First-principles data

Q: What does r2SCAN give for Ce4O3N (Pm-3m)?
A: The net magnetisation is 0.00 μB per formula unit.

Q: What does r²SCAN+U give for monoclinic CoCu16Ca15O32 (C2/m)?
A: The net magnetisation is 3.00 μB per formula unit.